We ran LDA on ordered Sn0.25Ge0.75 (I-42d) and found that its density of states within about 0.2 eV of the Fermi level is 0.025 states/eV per atom. When ordered Ba0.5Sr0.5Ge2 (P2/m) is calculated with PBEsol, the density of states within about 0.2 eV of the Fermi level is 0.131 states/eV per atom. When the (010) face of Pd3CuGa2 (Ibam) (13.1 Å thin film) is calculated with HSE12s, the density of states within about 0.2 eV of the Fermi level is 0.237 states/eV per atom. We ran HSE06 on NbSi2 (Cmcm) (+2.4% biaxial strain in the (001) plane, other dimensions held) and found that its density of states within about 0.2 eV of the Fermi level is 0.319 states/eV per atom, its energy relative to the unstrained cell is 18.86 meV/atom and its mean in-plane stress, positive in tension is 7.825 GPa. When Y2AlCo3 (R-3m) (on the lattice of Y2FeCo3) is calculated with LDA, the density of states within about 0.2 eV of the Fermi level is 1.032 states/eV per atom. We ran r²SCAN+D4 on the (001) face of AgZn4 (C2/m) (11.6 Å thin film) and found that its density of states within about 0.2 eV of the Fermi level is 0.251 states/eV per atom. We ran r²SCAN on Ni3In (P63/mmc) (uniaxial strain ∥ [1-100]: -2.4%, transverse dimensions constant) and found that its density of states within about 0.2 eV of the Fermi level is 0.848 states/eV per atom, its spin polarisation near the Fermi level is -62.20 %, its largest spin moment on one atom is 0.336 μB, its energy relative to the unstrained cell is 6.024 meV/atom and its uniaxial stress, positive in tension is -6.577 GPa. When Sr2Ti2O5 (Pmmm) is calculated with r²SCAN, the density of states within about 0.2 eV of the Fermi level is 0.352 states/eV per atom.